First-principles data

Calculations on CaAuCd in Pnma with DFT (r2SCAN) yield a TD-DFT optical penetration depth δp at λ = 30.4 nm of 12.3 nm, a TD-DFT optical penetration depth δp at λ = 58.4 nm of 18.3 nm, a TDDFT reflectance at 30.4 nm of 1.48 % and a TDDFT reflectance at 58.4 nm of 1.6 %.
Calculations on LiCaPb in No. 187 with DFT (r2SCAN) yield a TD-DFT optical penetration depth δp at λ = 30.4 nm of 22.1 nm, a TD-DFT optical penetration depth δp at λ = 58.4 nm of 83.2 nm, a TDDFT reflectance at 30.4 nm of 0.41 % and a TDDFT reflectance at 58.4 nm of 0.10 %.
With DFT (r2SCAN), we obtain for InCr4Se8 in F-43m a TD-DFT optical penetration depth δp at λ = 30.4 nm of 104.6 nm, a TD-DFT optical penetration depth δp at λ = 58.4 nm of 16.8 nm, a TDDFT reflectance at 30.4 nm of 0.10 % and a TDDFT reflectance at 58.4 nm of 7.8 %.